DFT results

r2SCAN meta-GGA gives Cd<sub>6</sub>Si<sub>2</sub>NF (Fm-3m) a unit cell volume of 775.6 Å³, a number of atoms in the cell of 40 and a volume per atom of 19.39 Å³. PET-OMat-S (machine-learned potential) predicts that chalcopyrite CuGaSe<sub>2</sub> (I-42d) has a unit cell volume of 361.9 Å³ and a number of atoms in the cell of 16. r2SCAN meta-GGA gives ZrTiN<sub>2</sub> (P4/mmm) a unit cell volume (4 atoms) of 43.81 Å³. r2SCAN meta-GGA gives ZrNb<sub>2</sub>C<sub>3</sub> (C2/m) a unit cell volume of 283.0 Å³ and a number of atoms in the cell of 24.